Simulation summary

## Zr3TcZn2 (P4/mmm)
r²SCAN results
ε1 at 633 nm: 7.7
imaginary part of the dielectric function at 633 nm: 25

## HgCd3O4 (Pmn21)
r²SCAN results
ε1 at 633 nm: 4.1
imaginary part of the dielectric function at 633 nm: 2.5